SrB₂S₄ (R3̄, no. 148), holes by r²SCAN+SOC -> highest power factor over relaxation time (300 K) 15 ×10¹⁰ W/(m K² s), highest power factor over relaxation time (600 K) 19 ×10¹⁰ W/(m K² s), highest power factor over relaxation time (900 K) 19 ×10¹⁰ W/(m K² s)
C₁₄H₁₄IN₃O₂ (P1̄, no. 2) by r²SCAN+rVV10 -> mean Bader charge (C) 0.19 e, mean Bader charge (O) -1.14 e, mean Bader charge (N) -0.52 e, mean Bader charge (I) 0.32 e
RbSrTiBr6 (Cc) by r²SCAN+U+rVV10 shifted to the HSE06 gap -> calculated onset above band gap 0.11 eV, onset of direct absorption at 10 per μm 3.90 eV, direct absorption at 589 nm 0.00 per μm, efficiency of an ideal solar cell 0.5 μm thick by direct absorption 3.6 %
Cu₂BiO₄ (Fddd, no. 70) by r²SCAN+U -> quadrupole coupling size (Cu) 64.5 MHz, highest NQR line (Cu) 32.3 MHz, field gradient Vzz (O) -6.06 ×10²¹ V/m², field gradient's asymmetry (O) 0.88, quadrupole coupling size (O) 3.75 MHz, highest NQR line (O) 1.01 MHz
CsRb2CdH5 (I4/mcm), interstitial H by HSE06 hybrid DFT -> transition level above valence band (+1/-1) 2.60 eV, transition level below conduction band (+1/-1) 1.18 eV
kieserite-type NiSeO₄·H₂O by r²SCAN+U -> nearest neighbours (H–O) 0.99 Å, nearest neighbours (Se–O) 1.64 Å, nearest neighbours (Ni–O) 2.03 Å
CaSb₂Te₄ (R3̄m, no. 166), absolute temperature 300 K by r²SCAN+rVV10 -> lattice thermal conductivity 2.1 W/(m K), isotopically pure lattice thermal conductivity 2.1 W/(m K), lattice thermal conductivity in 100 nm grains 1.6 W/(m K), lattice thermal diffusivity 1.7 mm²/s, isochoric heat capacity 1.23 MJ/(m³ K), heat capacity weighted anharmonic linewidth percent of frequency 1.9
SnCaBa (Pnma, no. 62) by r2SCAN meta-GGA -> electronic permittivity by r2SCAN 14.15